DFT results

TiCrP (P-62m)
functional: r²SCAN
vibrational free energy at 50 K: 54 meV atom⁻¹
vibrational free energy at 100 K: 53 meV atom⁻¹
vibrational free energy at 200 K: 44 meV atom⁻¹
vibrational free energy at 298 K: 28 meV atom⁻¹
vibrational free energy at 600 K: -63 meV atom⁻¹
vibrational free energy at 1000 K: -241 meV atom⁻¹

SrBOF3 (P21/c, #14)
functional: r²SCAN
vibrational free energy at 50 K: 80 meV atom⁻¹
vibrational free energy at 100 K: 78 meV atom⁻¹
vibrational free energy at 200 K: 67 meV atom⁻¹
vibrational free energy at 298 K: 50 meV atom⁻¹
vibrational free energy at 600 K: -37 meV atom⁻¹
vibrational free energy at 1000 K: -205 meV atom⁻¹

ZnCaPF (P4/nmm, #129)
functional: r²SCAN
vibrational free energy at 50 K: 39 meV atom⁻¹
vibrational free energy at 100 K: 37 meV atom⁻¹
vibrational free energy at 200 K: 22 meV atom⁻¹
vibrational free energy at 298 K: -2 meV atom⁻¹
vibrational free energy at 600 K: -118 meV atom⁻¹
vibrational free energy at 1000 K: -331 meV atom⁻¹

LaScSe3 (Pnma)
functional: r²SCAN+rVV10
vibrational free energy at 50 K: 26 meV atom⁻¹
vibrational free energy at 100 K: 21 meV atom⁻¹
vibrational free energy at 200 K: -1 meV atom⁻¹
vibrational free energy at 298 K: -34 meV atom⁻¹
vibrational free energy at 600 K: -180 meV atom⁻¹
vibrational free energy at 1000 K: -432 meV atom⁻¹

TiMgAg2S4 (I-4, #82)
functional: r²SCAN
vibrational free energy at 50 K: 36 meV atom⁻¹
vibrational free energy at 100 K: 30 meV atom⁻¹
vibrational free energy at 200 K: 9 meV atom⁻¹
vibrational free energy at 298 K: -22 meV atom⁻¹
vibrational free energy at 600 K: -158 meV atom⁻¹
vibrational free energy at 1000 K: -398 meV atom⁻¹

ZnWF6 (R-3)
functional: r²SCAN+U
vibrational free energy at 50 K: 48 meV atom⁻¹
vibrational free energy at 100 K: 45 meV atom⁻¹
vibrational free energy at 200 K: 30 meV atom⁻¹
vibrational free energy at 298 K: 7 meV atom⁻¹
vibrational free energy at 600 K: -105 meV atom⁻¹
vibrational free energy at 1000 K: -311 meV atom⁻¹

Gd3La13O24 (C2, #5)
functional: r²SCAN
vibrational free energy at 50 K: 48 meV atom⁻¹
vibrational free energy at 100 K: 46 meV atom⁻¹
vibrational free energy at 200 K: 33 meV atom⁻¹
vibrational free energy at 298 K: 11 meV atom⁻¹
vibrational free energy at 600 K: -95 meV atom⁻¹
vibrational free energy at 1000 K: -294 meV atom⁻¹

Pt2Ba3O9 (R-3c, #167)
functional: r²SCAN
vibrational free energy at 50 K: 53 meV atom⁻¹
vibrational free energy at 100 K: 50 meV atom⁻¹
vibrational free energy at 200 K: 36 meV atom⁻¹
vibrational free energy at 298 K: 14 meV atom⁻¹
vibrational free energy at 600 K: -94 meV atom⁻¹
vibrational free energy at 1000 K: -293 meV atom⁻¹

MoYB4 (Pbam, #55)
functional: r²SCAN
vibrational free energy at 50 K: 89 meV atom⁻¹
vibrational free energy at 100 K: 88 meV atom⁻¹
vibrational free energy at 200 K: 83 meV atom⁻¹
vibrational free energy at 298 K: 73 meV atom⁻¹
vibrational free energy at 600 K: 10 meV atom⁻¹
vibrational free energy at 1000 K: -127 meV atom⁻¹

HgNdCsSe3 (Cmcm, #63)
functional: r²SCAN+rVV10
vibrational free energy at 50 K: 17 meV atom⁻¹
vibrational free energy at 100 K: 9 meV atom⁻¹
vibrational free energy at 200 K: -23 meV atom⁻¹
vibrational free energy at 298 K: -66 meV atom⁻¹
vibrational free energy at 600 K: -243 meV atom⁻¹
vibrational free energy at 1000 K: -537 meV atom⁻¹

BaAl4As2O12 (I4/m)
functional: r²SCAN
vibrational free energy at 50 K: 86 meV atom⁻¹
vibrational free energy at 100 K: 86 meV atom⁻¹
vibrational free energy at 200 K: 81 meV atom⁻¹
vibrational free energy at 298 K: 70 meV atom⁻¹
vibrational free energy at 600 K: 6 meV atom⁻¹
vibrational free energy at 1000 K: -132 meV atom⁻¹

Ba5O13P3 (P63/m, #176)
functional: r²SCAN
vibrational free energy at 50 K: 72 meV atom⁻¹
vibrational free energy at 100 K: 69 meV atom⁻¹
vibrational free energy at 200 K: 55 meV atom⁻¹
vibrational free energy at 298 K: 33 meV atom⁻¹
vibrational free energy at 600 K: -68 meV atom⁻¹
vibrational free energy at 1000 K: -255 meV atom⁻¹